Calculated properties

MoSiB (Cmcm, no. 63) was studied in r2SCAN meta-GGA, where its unit cell volume (Z = 4) equals 131.0 Å³.

Within GGA-PBE, sulvanite-type Cu3TaSe4 (P-43m) is found to have a unit cell volume (8 atoms) of 188.9 Å³.

LaAu8Al2 (P-1, no. 2) was studied in r2SCAN meta-GGA, where its cell volume (Z = 1) equals 206.8 Å³.

C14H24Sn2 (C2/m, no. 12) was studied in PET-MAD-S 1.6+D3(BJ) (machine-learned potential), where its cell volume V equals 860.0 Å³ and its number of atoms in the cell equals 80.

Within r2SCAN meta-GGA, FeGa (Cmcm, no. 63) (remark: not the ground state) is found to have a volume of the unit cell of 105.8 Å³ and a number of atoms in the cell of 8.

Pb3Ge5 (Cm) was studied in GGA-PBEsol, where its volume of the unit cell (Z = 2) equals 437.4 Å³.

Within r2SCAN meta-GGA, AlHfF7 (Cmme, no. 67) is found to have a cell volume (36 atoms) of 405.7 Å³.

Within r2SCAN+U, Ca2V3O8 (C2/m) is found to have a cell volume V of 313.0 Å³ and a number of formula units Z of 2.

SrCd2S3 (Cmmm) was studied in PBE+D3, where its volume of the unit cell (12 atoms) equals 312.3 Å³.

Within rVV10, PdSnSe4 (C2/m, no. 12) is found to have a unit cell volume (Z = 2) of 291.9 Å³.

IrMoNi2Si4 (Pm, no. 6) was studied in PET-OMat-S (machine-learned potential), where its unit-cell volume equals 107.4 Å³ and its number of atoms in the cell equals 8.

Y2TiSnO6 (P21/m, no. 11) was studied in r2SCAN+rVV10, where its conventional cell volume (Z = 4) equals 557.2 Å³.